Computed values

B2 PdAl in Pm-3m / MACE-MPA-0 (machine-learned potential) / conventional cell volume (Z = 1) 28.71 Å³
tetragonal NbTi<sub>2</sub>CN<sub>2</sub> in I4mm, tetragonal / r2SCAN / volume of the unit cell 121.8 Å³ / number of atoms in the cell 12
orthorhombic intermetallic NdMg<sub>4</sub>Pt<sub>3</sub>In in Amm2, orthorhombic / r2SCAN / volume of the conventional unit cell (Z = 2) 363.2 Å³
orthorhombic TaW<sub>3</sub>S<sub>6</sub>Se<sub>2</sub> in Imm2, orthorhombic / rev-vdW-DF2 / cell volume V (Z = 2) 458.3 Å³
rhombohedral Fe<sub>2</sub>La<sub>3</sub>Sb<sub>3</sub>O<sub>14</sub> in R-3m, rhombohedral / r2SCAN / conventional cell volume (hexagonal axes) 868.8 Å³ / number of atoms in the cell 66
zinc-blende mercury selenide / MS-PBEl / volume of the conventional unit cell (Z = 4) 239.1 Å³ / volume per atom 29.88 Å³
orthorhombic intermetallic Ca<sub>2</sub>Pt<sub>2</sub>Zn in Immm, orthorhombic / HISS+SOC / cell volume V (Z = 2) 210.4 Å³
orthorhombic Cs<sub>3</sub>FeO<sub>5</sub>As in Ima2, orthorhombic / r2SCAN+U / unit cell volume (40 atoms) 931.2 Å³
Ca2SnSe3 in P-3m1 / optB88-vdW / volume of the conventional unit cell 163.5 Å³ / number of formula units Z 1
hexagonal tin carbide (SnC) in P6<sub>3</sub>mc, hexagonal / PBEsol / volume of the conventional unit cell 127.2 Å³ / number of formula units Z 4 / volume per atom 15.91 Å³
Mg2AlGa3O8 in R-3m / PBEsol / unit cell volume (hexagonal axes) 429.2 Å³ / number of formula units Z 3
tetragonal thallium scandium fluoride TlScF<sub>4</sub> in P4/mmm, tetragonal / PBEsol / unit-cell volume (6 atoms) 105.6 Å³
monoclinic Bi<sub>3</sub>AsSe<sub>3</sub> in P2<sub>1</sub>/m, monoclinic / HSE06 / cell volume (Z = 2) 433.3 Å³
6H-SrMnO3 in P63/mmc / r2SCAN+U / volume of the conventional unit cell 341.7 Å³ / number of atoms in the cell 30 / volume per atom 11.39 Å³
tetragonal chromium palladium telluride CrPd<sub>5</sub>Te in P4/mmm, tetragonal / r2SCAN / conventional cell volume (Z = 1) 118.0 Å³
rhombohedral intermetallic Sc<sub>4</sub>CoAg<sub>2</sub>Ga in R-3m, rhombohedral / PET-OMat-S (machine-learned potential) / cell volume (hexagonal axes, Z = 3) 449.1 Å³
tetragonal intermetallic HfIrGa<sub>5</sub> in P4/mmm, tetragonal / BEEF-vdW / volume of the conventional unit cell (7 atoms) 122.9 Å³ / volume per atom 17.55 Å³
monoclinic GeHf<sub>2</sub>N<sub>4</sub> in Pm, monoclinic / optB88-vdW / unit cell volume (Z = 2) 216.8 Å³
trigonal lanthanum bismuth aluminum oxide LaBiAl<sub>2</sub>O<sub>6</sub> in P-3m1, trigonal / HSE06 / volume of the conventional unit cell (Z = 1) 131.2 Å³
rhombohedral Zn<sub>2</sub>STe in R3m, rhombohedral / SevenNet-l3i5 (machine-learned potential) / unit cell volume (hexagonal axes) 898.3 Å³ / number of formula units Z 9
tetragonal LaBaO<sub>2</sub>I in I4mm, tetragonal / PBEsol / cell volume (10 atoms) 249.1 Å³
trigonal magnesium zinc oxide MgZn<sub>2</sub>O<sub>3</sub> in P3m1, trigonal / r2SCAN / cell volume 142.2 Å³ / number of formula units Z 2
monoclinic C<sub>12</sub>H<sub>10</sub>Cl<sub>3</sub>P in C2/c, monoclinic / r2SCAN+rVV10 / unit-cell volume (Z = 4) 1196 Å³
trigonal intermetallic MnCo<sub>6</sub>Ni<sub>5</sub> in P3m1, trigonal / PBE / unit-cell volume (12 atoms) 130.5 Å³ / volume per atom 10.87 Å³
orthorhombic potassium platinum sulfide K<sub>2</sub>PtS<sub>2</sub> in Immm, orthorhombic / PET-OMAD-S (machine-learned potential) / cell volume 235.9 Å³ / number of formula units Z 2
SbB3N4 in Imm2 / GFN1-xTB (tight binding) / volume of the unit cell (Z = 2) 214.2 Å³
orthorhombic magnesium indium oxide Mg<sub>2</sub>In<sub>2</sub>O<sub>5</sub> in Pbam, orthorhombic / r2SCAN / cell volume V (Z = 4) 396.4 Å³
orthorhombic rubidium gold selenide RbAuSe in Cmcm, orthorhombic / r2SCAN+rVV10 / volume of the unit cell (Z = 4) 375.6 Å³ / volume per atom 31.30 Å³
Fe3Co5Ni2 in Cm / PBEsol / unit cell volume 211.9 Å³ / number of atoms in the cell 20
EuTaO4 in C2/c / r2SCAN / unit cell volume (Z = 4) 305.3 Å³
orthorhombic intermetallic CaLaCu in Cmcm, orthorhombic / WC / unit cell volume 342.5 Å³ / number of atoms in the cell 12
tetragonal intermetallic PtAu in P4/mmm, tetragonal / SevenNet-0 (machine-learned potential) / unit cell volume 33.64 Å³ / number of atoms in the cell 2